Calculations on SrRhCu2 (R-3m) with DFT-r2SCAN yield a K_0 of 74 GPa. Calculations on MgPd8Te2 (C2/m) with DFT-r2SCAN yield a reflectance at 450 nm of 56 %, a reflectance at 550 nm of 60 %, a reflectance at 633 nm of 58 % and a reflectance at 650 nm of 59 %. Calculations on CsPo (Pbam) (+1% biaxial strain in the (001) plane) with TASK yield a m_e* of 1.26 m_e. With DFT-r2SCAN, we obtain for Ca3Pd2Ga3Ge (P-62m) a mean imaginary dielectric constant ε₂ due to interband transitions at wavelengths of 800 to 2500 nm of 40. With r²SCAN+SOC, we obtain for Cs3Mg2GeBr9 (P-3m1) a r2SCAN band gap with spin-orbit coupling of 2.84 eV. With DFT-r2SCAN, we obtain for ordered Zr0.5Ti0.5N (P4/mmm) a mean Zr on-site force constant of 283 N/m, a mean Ti on-site force constant of 118 N/m and a mean N on-site force constant of 204 N/m. With r²SCAN+SOC, we obtain for PbBAsS4 (P2_1) a r2SCAN band gap with spin-orbit coupling of 2.02 eV. Calculations on Y2GeS (I4_1/amd) with DFT-HSE06 yield a calculated bandgap energy of 0.00 eV.